Computed values

- BaInGa [C2/m]: r2SCAN energy above hull 34 meV/atom, cohesive energy 3.01 eV/atom, states at Fermi level 0.16 per eV per atom, unenhanced Sommerfeld coefficient 1.14 mJ/(mol K²), density 6.10 g/cm³
- LaPtGa$_6$ [P4/mmm]: r2SCAN energy above hull 0.0 meV/atom, cohesive energy 3.98 eV/atom, states at Fermi level 0.30 per eV per atom, unenhanced Sommerfeld coefficient 5.60 mJ/(mol K²), density 8.21 g/cm³, formation energy with spin-orbit coupling -0.643 eV/atom
- B2 ScMg [Pm-3m]: r2SCAN isochoric heat capacity (50 K) 11.2 J/(mol K), isochoric heat capacity (100 K) 29.2 J/(mol K), isochoric heat capacity (200 K) 42.8 J/(mol K), isochoric heat capacity (298 K) 46.4 J/(mol K), isochoric heat capacity (600 K) 49.0 J/(mol K), isochoric heat capacity (1000 K) 49.6 J/(mol K)
- ordered Mn$_2$Ga$_{0.5}$Al$_{0.5}$, thin (100)-oriented layer, t$_{film}$ ≈ 8 Å, surface ∥ parent {110}_tet: PBEsol+DMFT electronic heat capacity coefficient γ 6.906 mJ/(mol K²)
- Y2NiSe [Cmcm]: r2SCAN energy above hull 46 meV/atom, cohesive energy 5.04 eV/atom, states at Fermi level 0.76 per eV per atom, unenhanced Sommerfeld coefficient 7.12 mJ/(mol K²), density 5.89 g/cm³
- Sc$_3$Mg$_2$Zn$_2$ [C2/m]: r2SCAN energy above hull 64 meV/atom, cohesive energy 2.82 eV/atom, states at Fermi level 0.84 per eV per atom, unenhanced Sommerfeld coefficient 13.86 mJ/(mol K²), density 3.66 g/cm³
- orthorhombic CDA (CsH2AsO4): r2SCAN vibrational entropy (50 K) 31.2 J/(mol K), vibrational entropy (100 K) 69.6 J/(mol K), vibrational entropy (200 K) 128.8 J/(mol K), vibrational entropy (298 K) 172.8 J/(mol K), vibrational entropy (600 K) 270.4 J/(mol K), vibrational entropy (1000 K) 356.8 J/(mol K)
- Mn$_2$C [Pnnm], +1.6% uniaxial deformation along [010], cell otherwise fixed: PBEsol+DMFT electronic heat capacity coefficient γ 25.521 mJ/(mol K²)
- Na$_3$Ce$_3$InS$_8$ [R-3m]: r2SCAN+rVV10 energy above hull 54 meV/atom, cohesive energy 4.69 eV/atom, states at Fermi level 0.99 per eV per atom, unenhanced Sommerfeld coefficient 35.0 mJ/(mol K²), density 3.86 g/cm³
- Sc$_3$TiIn$_4$ [P4/mmm]: r2SCAN energy above hull 10 meV/atom, cohesive energy 3.77 eV/atom, states at Fermi level 0.46 per eV per atom, unenhanced Sommerfeld coefficient 8.64 mJ/(mol K²), density 6.21 g/cm³
- NiS$_6$F$_2$ [C2/m]: r2SCAN+rVV10 isochoric heat capacity (50 K) 49.5 J/(mol K), isochoric heat capacity (100 K) 103.5 J/(mol K), isochoric heat capacity (200 K) 164.7 J/(mol K), isochoric heat capacity (298 K) 191.7 J/(mol K), isochoric heat capacity (600 K) 215.1 J/(mol K), isochoric heat capacity (1000 K) 220.5 J/(mol K)
- Mo$_3$B$_4$ [Immm], keeping the Ta$_3$B$_4$ lattice: PBEsol+DMFT electronic heat capacity coefficient γ 10.185 mJ/(mol K²)
- DyAs (dysprosium arsenide) [Fm-3m]: r2SCAN energy above hull 0.0 meV/atom, states at Fermi level 0.08 per eV per atom, unenhanced Sommerfeld coefficient 0.38 mJ/(mol K²), density 8.07 g/cm³
- Ga$_7$Sn [I4/mmm]: r2SCAN energy above hull 170 meV/atom, cohesive energy 2.72 eV/atom, states at Fermi level 0.37 per eV per atom, unenhanced Sommerfeld coefficient 7.04 mJ/(mol K²), density 6.53 g/cm³, formation energy with spin-orbit coupling 0.171 eV/atom
- BaCrRuP$_2$ [I-4m2]: r2SCAN energy above hull 19 meV/atom, cohesive energy 4.66 eV/atom, states at Fermi level 0.37 per eV per atom, unenhanced Sommerfeld coefficient 4.30 mJ/(mol K²), density 5.83 g/cm³
- V$_6$AuGa [Pm-3]: r2SCAN energy above hull 16 meV/atom, cohesive energy 4.47 eV/atom, states at Fermi level 1.13 per eV per atom, unenhanced Sommerfeld coefficient 21.36 mJ/(mol K²), density 8.36 g/cm³, formation energy with spin-orbit coupling -0.204 eV/atom